NpB4 (P4/mbm) by r2SCAN → resistivity times mean free path along worst axis 37.2 ×10⁻¹⁶ Ω m²
orthorhombic Sr3Rh2Ga9 (Immm) by r2SCAN → resistivity times mean free path along worst axis 45.4 ×10⁻¹⁶ Ω m²
tetragonal LaAu2GaAl4 (P4/nmm) by r2SCAN → resistivity times mean free path along worst axis 43.7 ×10⁻¹⁶ Ω m²
Au3Ga2Te4 (C2/c) by r2SCAN+rVV10 → resistivity times mean free path along worst axis 556 ×10⁻¹⁶ Ω m²
rutile-type CrO2 by r2SCAN+U → resistivity times mean free path along worst axis 48.6 ×10⁻¹⁶ Ω m², spin polarisation of current 100 %
tetragonal Nb6WMn (I4/mmm) by r2SCAN → resistivity times mean free path along worst axis 13.4 ×10⁻¹⁶ Ω m²
hexagonal Y3Mg3PtCuAu (P-6) by r2SCAN → resistivity times mean free path along worst axis 19.5 ×10⁻¹⁶ Ω m²
tetragonal Mg2Ir2Si (P4/mbm) by r2SCAN → resistivity times mean free path along worst axis 26.8 ×10⁻¹⁶ Ω m²
La2MgZn3 (P-3m1) by r2SCAN → resistivity times mean free path along worst axis 27.5 ×10⁻¹⁶ Ω m²
La4NiSn2 (P21/m) by r2SCAN → resistivity times mean free path along worst axis 61.3 ×10⁻¹⁶ Ω m²
monoclinic RuIrTe4 (P2/m) by r2SCAN → resistivity times mean free path along worst axis 23.2 ×10⁻¹⁶ Ω m²
tetragonal CaIr2Al9 (I41/amd) by r2SCAN → resistivity times mean free path along worst axis 37.7 ×10⁻¹⁶ Ω m²